DFT results

Formula  Space group  Case  Functional  Remark  Result
Sc-Ni-Al compound ScNi5Al2  I4/mmm  -  r²SCAN  -  average atomic basin volume of scandium from Bader analysis 9.6 Å3; average atomic basin volume of nickel from Bader analysis 15.4 Å3; average atomic basin volume of aluminum from Bader analysis 5.3 Å3
Na2Bi4O7  C2/c  -  HSE06  -  computed Eg^dir 3.79 eV; computed Eg^SOC 3.79 eV
yttrium gold nitride (Y6Au2N)  P21/c  -  r²SCAN  -  electronic density of states N(EF) with SO coupling 0.70 per eV per atom
calcium bismuth manganese oxide (CaBi2MnO6)  R3  -  r2SCAN+U shifted to the HSE06 gap  -  static refractive index n(0) 2.44; electronic contribution to the dielectric constant 5.95; RI at 589 nm 2.58; Δn (long-wavelength limit) 0.063; birefringence at a wavelength of 589 nm 0.087; Abbe number 12
RbAgTeCl6  P312  -  r2SCAN+rVV10 shifted to the HSE06 gap  -  photon energy at which the direct absorption coefficient reaches 1 μm⁻¹ 3.80 eV; computed offset of the absorption onset above the band gap 0.09 eV; photon energy at which the direct absorption coefficient reaches 10 μm⁻¹ 4.00 eV; optical absorption coefficient for vertical transitions at a wavelength of 589 nm 0.00 per μm; maximum theoretical PV efficiency for a 0.5-micrometer-thick absorber (direct absorption only) 0.3 %
gallium telluride (Ga2Te5)  I4/m  +3% [100] uniaxial strain  LDA  doubtful  me* 0.19 m₀
Y-Sc-Ga compound YScGa6  P4/mmm  -  r²SCAN  -  distance between nearest gallium atoms 2.88 Å; first-neighbor distance r(Sc–Ga) 2.88 Å; first-neighbor distance r(Y–Ga) 2.95 Å
rock-salt ScS  Fm-3m  -  r²SCAN  -  r2SCAN resistivity of a square wire of width 8 nm at 300 K, including any spin-orbit correction 38.2 uOhm cm; electron Drude lifetime τD at T = 300 K from r2SCAN, with spin–orbit correction if any 3.4 fs; phonon-limited resistivity at 77 K from the Ziman formula (r2SCAN, including any spin-orbit correction) 5.37 uOhm cm; Drude plasma energy at the r2SCAN level, with any correction for the spin-orbit interaction 6.70 eV; temperature coefficient of the phonon-limited resistivity at 300 K (r2SCAN, with any spin-orbit correction) 0.358 % per K; ratio of worst-direction to best-direction resistivity in r2SCAN, after any SOC correction 1.00
potassium hafnium oxide (K2HfO3)  Pmc21  (210) surface  r²SCAN  perhaps lowered by a distortion  E_surf 0.59 J m-2
MgZr5Rh6  Immm  -  r²SCAN  -  principal EFG component Vzz at the Mg site -0.31 ×10²¹ V/m²; ηQ(Mg) 0.54; Mg quadrupolar coupling magnitude 1.47 MHz; highest nuclear quadrupole resonance frequency of magnesium 0.419 MHz
Y-Sc-Cu compound YSc4Cu5  P4/mmm  -  r²SCAN  -  average atomic basin volume of yttrium from Bader analysis 16.4 Å3; average atomic basin volume of scandium from Bader analysis 11.7 Å3; average atomic basin volume of copper from Bader analysis 22.7 Å3
K4NiSb2S8  P-1  on the lattice of K4NiP2S8  PBEsol  -  lowest zone-center optical phonon frequency (negative if imaginary) 33.01 cm-1
rubidium copper sulfide (Rb3CuS2)  R-3c  -  r2SCAN+rVV10  -  Rb 4p electron count per atom (filled states) 6.0; occupied Rb 4p band centre relative to the VBM -10.99 eV; Cu 3d electron count per atom (filled states) 9.7; occupied Cu 3d band centre relative to the VBM -1.41 eV; S 3p electron count per atom (filled states) 5.3; occupied S 3p band centre relative to the VBM -1.51 eV
Sr-Rh-Au-In compound Sr2RhAuIn4  Amm2  -  r²SCAN  -  shear modulus of elasticity 26.1 GPa; Young's modulus 67.2 GPa; Poisson's ratio 0.29; D_calc 7.76 g/cc; bulk modulus under hydrostatic loading 50.0 GPa; A^U 0.85
magnesium indium nitride (Mg2InN)  P-3m1  -  PBEsol  -  magnetic moment 0.00 μB/atom
barium thallium antimonide (Ba3Tl4Sb4)  Immm  -  r2SCAN+rVV10  -  principal EFG component Vzz at the Tl site -15.8 ×10²¹ V/m²; ηQ(Tl) 0.74